DFT results

## RhPd8Pt2 in C2/m
DFT-r2SCAN results
ρ × λ (worst axis): 10.0 ×10⁻¹⁶ Ω m²
current spin polarization: 25 %

## V3Zn2N in P4132
DFT-r2SCAN results
shear elastic modulus: 136 GPa
Young's modulus of elasticity: 336 GPa

## SrPdSn2 in Cmcm
DFT-r2SCAN results
imaginary part of the dielectric constant due to interband transitions at 0.5 eV: 35
imaginary part of the dielectric constant due to interband transitions at 0.75 eV: 27
imaginary part of the dielectric constant due to interband transitions at 1 eV: 17
imaginary part of the dielectric constant due to interband transitions at 1.25 eV: 14
imaginary part of the dielectric constant due to interband transitions at 1.5 eV: 11
imaginary part of the dielectric constant due to interband transitions at 2 eV: 12

## tetragonal Cu3VO4 in I-42m, no. 121
r2SCAN+U+rVV10 results
E_f: -1.33 eV per atom

## orthorhombic Ba4MnGa2S6F4 (001) in Cmce, no. 64, terminated by a half layer of F, with Ga beneath
DFT-r2SCAN results
Δz of surface F (positive away from the slab center): -0.30 Å

## triclinic MnSi4P4 in P1, no. 1
DFT-r2SCAN results
partial DOS of Mn 3d states at EF per eV and Mn atom: 1.06
partial DOS of Si 3p states at EF per eV and Si atom: 0.060
partial DOS of P 3p states at EF per eV and P atom: 0.046

## monoclinic La4PtTe2S in P2/m, no. 10
DFT-HSE06 results
calculated VBM–CBM gap: 0.00 eV

## rhombohedral Na2Pb(OH)6 in R-3, no. 148
DFT-HSE06 results
calculated Eg (direct): 4.15 eV
calculated fundamental gap including spin–orbit effects: 4.02 eV
calculated direct gap Eg,dir with spin-orbit coupling included: 4.15 eV

## monoclinic CeBr3Cl in C2/m, no. 12
r2SCAN+rVV10 results
nearest-neighbour bond length d(Ce–Br): 2.66 Å
nearest-neighbour bond length d(Ce–Cl): 2.70 Å

## monoclinic CaV2O4 in P21/c, no. 14, vacancy-mediated Ca self-diffusion, ion charge: 2, path: the easiest
HSE06 on a learned potential's paths results
activation barrier for hopping: 0.85 eV

## rhombohedral Be2Mg3Se5 in R3m, no. 160
DFT-PBEsol results
softest optical mode frequency at q = 0 (negative if unstable): 27.55 cm^-1
mean electronic dielectric constant ε∞: 5.344
static refractive index n(0) averaged over directions: 2.312
refractive index difference ne − no: -0.017

## HfZr2Pd4Sb4 in I-42m
DFT-r2SCAN results
conduction-band effective mass: 0.40 m_e

## RbAgSe in P63/mmc
r2SCAN+rVV10 results
in-plane electron effective mass m*ab: 0.080 m_e
electron m* (∥ c): 0.39 m_e

## rhombohedral Cd3MnBr8 in R-3m, no. 166
r2SCAN+U+rVV10 shifted to the HSE06 gap results
long-wavelength refractive index: 1.98
optical dielectric constant: 3.92
refractive index at 589 nm: 2.03
long-wavelength refractive-index anisotropy: 0.037
double refraction for 589 nm light: 0.041
constringence: 27

## Sr4LaAg5 in P4/mmm
DFT-r2SCAN results
Vzz(La): 1.04 ×10²¹ V/m²
asymmetry parameter η of the La EFG tensor: 0.00
absolute value of eQV_zz/h at the lanthanum nucleus: 5.19 MHz
highest pure quadrupole resonance frequency of lanthanum: 1.11 MHz

## orthorhombic TmCrO3 in Pnma, no. 62
r2SCAN+U and HSE06 results
strongest infrared line wavenumber: 486 cm^-1
intensity of the strongest infrared line: 591 km/mol
sum of infrared (IR) band intensities: 4243 km/mol
largest ωLO among the polar modes: 738 cm^-1